orthorhombic Se2 Si1 (space group Ibam); PET-MAD-S 1.6+D3(BJ) (machine-learned potential); unit-cell volume 337.1 Å³; number of atoms in the cell 12
triclinic C<sub>10</sub>H<sub>9</sub>N<sub>3</sub>O<sub>2</sub> (space group P-1); r²SCAN+rVV10; unit-cell volume 448.3 Å³; number of atoms in the cell 48; volume per atom 9.340 Å³
ZnCrF6 (space group R-3); B1WC; unit-cell volume (hexagonal axes, 24 atoms) 296.4 Å³
orthorhombic Ca1 Zn1 (space group Cmcm); MACE-MPA-0 (machine-learned potential); unit-cell volume 210.5 Å³; number of formula units Z 4
cubic Al8 Au3 Pt1 (space group Pm-3m); EAM (force field); unit-cell volume (Z = 1) 232.4 Å³; volume per atom 19.37 Å³
rhombohedral Cu3 O3 Te1 V1 (space group R3m); PBEsol; unit-cell volume (hexagonal axes) 390.7 Å³; number of atoms in the cell 24
orthorhombic Ag1 O5 P1 Ru1 (space group P2<sub>1</sub>2<sub>1</sub>2<sub>1</sub>); r²SCAN+rVV10; unit-cell volume (Z = 4) 370.2 Å³
hexagonal C2 Cu1 Sn1 Zr4 (space group P-6m2); r²SCAN; unit-cell volume (8 atoms) 136.1 Å³
trigonal S1 Zn1 (space group P3m1); PBEsol; unit-cell volume (Z = 10) 384.3 Å³; volume per atom 19.21 Å³
1T-ZrSe2 (space group P-3m1); PBEsol; unit-cell volume (Z = 1) 73.92 Å³
orthorhombic Ir1 P1 Ru1 (space group Pnma); r²SCAN; unit-cell volume (Z = 4) 170.5 Å³; volume per atom 14.21 Å³
tetragonal Cu4 P2 Sc1 (space group P4<sub>2</sub>/mnm); PET-OMat-S (machine-learned potential); unit-cell volume (14 atoms) 188.2 Å³; volume per atom 13.44 Å³
tetragonal Ca2 In2 N1 Sr2 (space group I4<sub>1</sub>/amd); MACE-MPA-0 (machine-learned potential); unit-cell volume 770.2 Å³; number of atoms in the cell 28
cubic Al4 La1 Y1 (space group F-43m); PET-OMat-S (machine-learned potential); unit-cell volume 516.5 Å³; number of formula units Z 4
trigonal Ir2 Li6 Tm1 (space group P-3m1); PBE; unit-cell volume 150.8 Å³; number of atoms in the cell 9
cubic ordered IrGa<sub>0.5</sub>Al<sub>0.5</sub> (space group Fm-3m); r²SCAN; unit-cell volume 217.9 Å³; number of atoms in the cell 16
hexagonal Cu1 N1 Ti2 (space group P6<sub>3</sub>/mmc); r²SCAN; unit-cell volume 99.12 Å³; number of atoms in the cell 8
hexagonal N3 Nb1 Ta2 (space group P-6m2); r²SCAN; unit-cell volume (Z = 1) 64.80 Å³
Rb3SeS4 (space group P-4c2); r²SCAN+rVV10; unit-cell volume (32 atoms) 1125 Å³
hexagonal Al3 Pd1 Si2 Zr3 (space group P-62m); PET-OMat-S (machine-learned potential); unit-cell volume (9 atoms) 154.4 Å³
monoclinic Ge1 Sc5 Te5 (space group C2/m); r²SCAN; unit-cell volume 585.8 Å³; number of formula units Z 2; volume per atom 26.63 Å³
tetragonal Al2 Cu1 Ni1 (space group P4/mmm); r²SCAN; unit-cell volume 49.11 Å³; number of atoms in the cell 4; volume per atom 12.28 Å³
tetragonal Ca4 Pb1 Se4 Te1 (space group I4/m); r²SCAN; unit-cell volume 563.3 Å³; number of formula units Z 2; volume per atom 28.17 Å³
hexagonal Cs2 Ni3 S4 (space group P6<sub>3</sub>/mmc); r²SCAN+rVV10; unit-cell volume (18 atoms) 437.0 Å³; volume per atom 24.28 Å³
TiIrSi2 (space group P4/mmm); BLYP; unit-cell volume 58.42 Å³; number of formula units Z 1; volume per atom 14.61 Å³
monoclinic Au2 Cs1 K2 Rb1 Sb2 (space group Pm); MACE-MPA-0 (machine-learned potential); unit-cell volume 305.2 Å³; number of atoms in the cell 8
1T-TiSe<sub>2</sub> (space group P-3m1); r²SCAN+D4; unit-cell volume (Z = 1) 66.99 Å³
TaWN2 (space group Cm); PBEsol; unit-cell volume (Z = 4) 195.2 Å³
monoclinic C5 Hf4 Ti4 (space group C2/m); r²SCAN; unit-cell volume 357.5 Å³; number of atoms in the cell 26
SrSnS2F (space group P4/nmm); r²SCAN+SOC; unit-cell volume (Z = 2) 214.5 Å³
rhombohedral As1 B1 In1 N1 (space group R3m); PET-OMat-S (machine-learned potential); unit-cell volume (hexagonal axes, Z = 3) 183.1 Å³
Ba2Al2O5 (space group Immm); r²SCAN; unit-cell volume (18 atoms) 404.5 Å³